DFT results

At the r2SCAN level, Ti8RhPd3 (P4/mmm) shows a resistivity times mean free path along worst axis of 29.3 ×10⁻¹⁶ Ω m².